PET-OMAD-S (machine-learned potential) run on InAgAu (R3m) finished: volume of the unit cell (hexagonal axes, Z = 3) = 168.7 Å³
PET-OMAD-S (machine-learned potential) run on BiMg3Sb (C2/m) finished: volume of the unit cell (20 atoms) = 531.9 Å³, volume per atom = 26.60 Å³
r2SCAN+rVV10 run on PbAgCs2Br2Cl4 (I4/mmm) finished: volume of the unit cell = 633.0 Å³, number of formula units Z = 2
DFT (PBEsol) run on Pt2Zn4AlSi (P-6m2) finished: volume of the unit cell (8 atoms) = 120.5 Å³, volume per atom = 15.06 Å³
PET-OMAD-S (machine-learned potential) run on GaAgCaSb2 (P3m1) finished: volume of the unit cell (5 atoms) = 130.6 Å³, volume per atom = 26.11 Å³
DFT (PBEsol) run on Ga2La (P6/mmm) finished: volume of the unit cell (3 atoms) = 69.25 Å³
SevenNet-l3i5 (machine-learned potential) run on TlZn2Nb (P4/mmm) finished: volume of the unit cell (4 atoms) = 70.65 Å³, volume per atom = 17.66 Å³
HSE06 hybrid DFT run on Mo6WTa2 (C2/m) finished: volume of the unit cell (18 atoms) = 287.1 Å³
DFT (PBEsol) run on beta-WSnO4 finished: volume of the unit cell (Z = 4) = 390.2 Å³, volume per atom = 16.26 Å³
HSE03 run on hcp In (P63/mmc) finished: volume of the unit cell = 54.08 Å³, number of atoms in the cell = 2, volume per atom = 27.04 Å³
GFN1-xTB (tight binding) run on NbWS4 (P-6m2) finished: volume of the unit cell (Z = 1) = 100.7 Å³
r2SCAN+rVV10 run on TcAg2Br4F2 (P-1) finished: volume of the unit cell = 195.4 Å³, number of atoms in the cell = 9